- galenobismutite (PbBi₂S₄): r²SCAN+rVV10 Cv(50 K) 72.1 J/(mol K), Cv(100 K) 122.5 J/(mol K), Cv(200 K) 157.5 J/(mol K), Cv(298 K) 166.6 J/(mol K), Cv(600 K) 172.2 J/(mol K), Cv(1000 K) 173.6 J/(mol K)
- Zr2Cd (space group I4/mmm): r²SCAN Cv(50 K) 30.0 J/(mol K), Cv(100 K) 56.7 J/(mol K), Cv(200 K) 69.6 J/(mol K), Cv(298 K) 72.3 J/(mol K), Cv(600 K) 74.1 J/(mol K), Cv(1000 K) 74.7 J/(mol K)